BiGaTeO6 [P-31c] by r²SCAN → mean Bader basin volume V$_{Bader}$ of Bi 17.9 Å^3, mean Bader basin volume V$_{Bader}$ of Ga 7.0 Å^3, mean Bader basin volume V$_{Bader}$ of Te 8.5 Å^3, mean Bader basin volume V$_{Bader}$ of O 13.7 Å^3
hexagonal YCuSn [P6$_{3}$mc, no. 186] by r²SCAN → mean Bader basin volume V$_{Bader}$ of Y 16.2 Å^3, mean Bader basin volume V$_{Bader}$ of Cu 18.8 Å^3, mean Bader basin volume V$_{Bader}$ of Sn 29.6 Å^3
Ba2ThI8 [C2/m] by r2SCAN+rVV10 → mean Bader basin volume V$_{Bader}$ of Ba 29.4 Å^3, mean Bader basin volume V$_{Bader}$ of Th 22.9 Å^3, mean Bader basin volume V$_{Bader}$ of I 52.7 Å^3
L21 NdCu2In by r²SCAN → mean Bader basin volume V$_{Bader}$ of Nd 19.0 Å^3, mean Bader basin volume V$_{Bader}$ of Cu 17.5 Å^3, mean Bader basin volume V$_{Bader}$ of In 22.3 Å^3
tetragonal Pt$_{5}$AuSi [P4/mmm, no. 123] by r²SCAN → mean Bader basin volume V$_{Bader}$ of Pt 17.4 Å^3, mean Bader basin volume V$_{Bader}$ of Au 16.1 Å^3, mean Bader basin volume V$_{Bader}$ of Si 6.8 Å^3
orthorhombic CsTl$_{2}$F$_{3}$ [Pmc2$_{1}$, no. 26] by r2SCAN+rVV10 → mean Bader basin volume V$_{Bader}$ of Cs 30.3 Å^3, mean Bader basin volume V$_{Bader}$ of Tl 30.4 Å^3, mean Bader basin volume V$_{Bader}$ of F 16.0 Å^3
hexagonal Hf$_{3}$Rh$_{2}$Al$_{3}$ [P$\bar{6}$2m, no. 189] by r²SCAN → mean Bader basin volume V$_{Bader}$ of Hf 14.3 Å^3, mean Bader basin volume V$_{Bader}$ of Rh 22.9 Å^3, mean Bader basin volume V$_{Bader}$ of Al 18.3 Å^3
rhombohedral Rb$_{4}$AcU$_{3}$Te$_{8}$ [R$\bar{3}$m, no. 166] by r2SCAN+rVV10 → mean Bader basin volume V$_{Bader}$ of Rb 30.2 Å^3, mean Bader basin volume V$_{Bader}$ of Ac 27.3 Å^3, mean Bader basin volume V$_{Bader}$ of U 25.2 Å^3, mean Bader basin volume V$_{Bader}$ of Te 52.4 Å^3
monoclinic C$_{18}$H$_{14}$O$_{4}$S$_{3}$ [P2$_{1}$, no. 4] by r2SCAN+rVV10 → mean Bader basin volume V$_{Bader}$ of C 10.8 Å^3, mean Bader basin volume V$_{Bader}$ of H 6.3 Å^3, mean Bader basin volume V$_{Bader}$ of O 19.3 Å^3, mean Bader basin volume V$_{Bader}$ of S 13.1 Å^3
SrMgPd4Sb2 [R-3m] by r²SCAN → mean Bader basin volume V$_{Bader}$ of Sr 19.7 Å^3, mean Bader basin volume V$_{Bader}$ of Mg 5.2 Å^3, mean Bader basin volume V$_{Bader}$ of Pd 22.0 Å^3, mean Bader basin volume V$_{Bader}$ of Sb 24.7 Å^3
La12Ag5In [Immm] by r²SCAN → mean Bader basin volume V$_{Bader}$ of La 31.4 Å^3, mean Bader basin volume V$_{Bader}$ of Ag 31.5 Å^3, mean Bader basin volume V$_{Bader}$ of In 43.3 Å^3
orthorhombic La$_{4}$AgAuN [Cmcm, no. 63] by r²SCAN → mean Bader basin volume V$_{Bader}$ of La 25.4 Å^3, mean Bader basin volume V$_{Bader}$ of Ag 38.2 Å^3, mean Bader basin volume V$_{Bader}$ of Au 39.9 Å^3, mean Bader basin volume V$_{Bader}$ of N 15.1 Å^3
triclinic CuBrCl$_{3}$ [P$\bar{1}$, no. 2] by r2SCAN+rVV10 → mean Bader basin volume V$_{Bader}$ of Cu 10.8 Å^3, mean Bader basin volume V$_{Bader}$ of Br 30.2 Å^3, mean Bader basin volume V$_{Bader}$ of Cl 26.8 Å^3
Y6Rh5In [Immm] by r²SCAN → mean Bader basin volume V$_{Bader}$ of Y 15.1 Å^3, mean Bader basin volume V$_{Bader}$ of Rh 26.9 Å^3, mean Bader basin volume V$_{Bader}$ of In 27.0 Å^3
Hf4ZrGa [C2/m] by r²SCAN → mean Bader basin volume V$_{Bader}$ of Hf 20.9 Å^3, mean Bader basin volume V$_{Bader}$ of Zr 18.9 Å^3, mean Bader basin volume V$_{Bader}$ of Ga 23.2 Å^3
orthorhombic C$_{4}$H$_{8}$N$_{2}$O$_{4}$ [Pbca, no. 61] by r2SCAN+rVV10 → mean Bader basin volume V$_{Bader}$ of C 5.5 Å^3, mean Bader basin volume V$_{Bader}$ of H 3.8 Å^3, mean Bader basin volume V$_{Bader}$ of O 16.0 Å^3, mean Bader basin volume V$_{Bader}$ of N 13.7 Å^3